First-principles data

- YPt2Sn (P63/mmc): DFT (r2SCAN) volume of the conventional unit cell 161.4 Å³, number of formula units Z 2, volume per atom 20.17 Å³
- O$_2$TeY$_2$ (I4/mmm, tetragonal): DFT-PBE volume of the conventional unit cell 194.0 Å³, number of atoms in the cell 10, volume per atom 19.40 Å³
- Al$_3$B$_4$ (Immm, orthorhombic): DFT (r2SCAN) volume of the conventional unit cell 130.8 Å³, number of formula units Z 2
- GeSi3O8 (P3): DFT-PBEsol volume of the conventional unit cell 195.9 Å³, number of formula units Z 1, volume per atom 16.32 Å³
- Ta3VNi2 (Fmm2): DFT (r2SCAN) volume of the conventional unit cell 356.9 Å³, number of formula units Z 4
- CeFe4Al8 (I4/mmm): DFT (r2SCAN) volume of the conventional unit cell 385.8 Å³, number of formula units Z 2, volume per atom 14.84 Å³
- Ge$_4$Mg$_2$SSe$_3$Te$_2$ (Cm, monoclinic): DFT-PBEsol volume of the conventional unit cell 543.4 Å³, number of formula units Z 2, volume per atom 22.64 Å³
- C$_4$H$_4$GaI$_3$N$_2$ (P-1, triclinic): rVV10 volume of the conventional unit cell 535.9 Å³, number of formula units Z 2
- La$_3$NiSn (P6$_3$/mmc, hexagonal): r2SCAN+rVV10 volume of the conventional unit cell 279.7 Å³, number of atoms in the cell 10
- CuGaO$_2$ (P4/mmm, tetragonal): MACE-MPA-0 (machine-learned potential) volume of the conventional unit cell 41.89 Å³, number of atoms in the cell 4
- AlIr$_6$Y$_2$ (C2/m, monoclinic): DFT (r2SCAN) volume of the conventional unit cell (18 atoms) 314.1 Å³, volume per atom 17.45 Å³
- NbNi$_4$O$_8$Sr (P4/m, tetragonal): PBE+U volume of the conventional unit cell (14 atoms) 167.7 Å³, volume per atom 11.98 Å³
- K$_2$P$_2$S$_7$V (C2/m, monoclinic): r2SCAN+rVV10 volume of the conventional unit cell (48 atoms) 1166 Å³, volume per atom 24.30 Å³
- AsGeNa (P6$_3$mc, hexagonal): AM05 volume of the conventional unit cell (Z = 2) 141.3 Å³
- Li$_4$P$_2$Sr (R-3m, rhombohedral): DFT (r2SCAN) volume of the conventional unit cell (hexagonal axes, 21 atoms) 374.0 Å³
- Cl$_6$PdTc (P-1, triclinic): r2SCAN+rVV10 volume of the conventional unit cell 179.5 Å³, number of atoms in the cell 8